Computed values

Within DFT-r2SCAN, MgIn2SiN4 (P21/c) is found to have a magnetization M of 0.0 μ_B/atom. Ba5Ga2Ge (I4/mcm) was studied in DFT-r2SCAN, where its magnetization M equals 0.2 μ_B/atom. ZrRu2N (P4/nmm) was studied in vdW-DF2, where its magnetization M equals 0.2 μ_B/atom. Na3U2NpS6 (C2/m) was studied in DFT-r2SCAN, where its magnetization M equals 0.0 μ_B/atom. Within DFT-HSE06, Zr2TiCu2In3 (Amm2) is found to have a magnetization M of 0.1 μ_B/atom. Cu8MnAl7O16 (C2/m) was studied in B3LYP (remark: the magnetic order is undecided), where its magnetization M equals 0.1 μ_B/atom. Zn4BeO5 (P21/c) was studied in DFT-r2SCAN, where its magnetization M equals 0.0 μ_B/atom. CaNb3O6 (Immm) was studied in DFT-r2SCAN, where its magnetization M equals 0.0 μ_B/atom. Na2Ca2N (P-3m1) was studied in r2SCAN+rVV10, where its magnetization M equals 0.0 μ_B/atom. Sr3Nb4O9 (C2/m) was studied in DFT-PBEsol, where its magnetization M equals 0.0 μ_B/atom. InAsTe3 (P21/m) was studied in optB86b-vdW, where its magnetization M equals 0.0 μ_B/atom. ordered W0.25Mo0.75Re (C2) was studied in DFT-r2SCAN, where its magnetization M equals 0.0 μ_B/atom.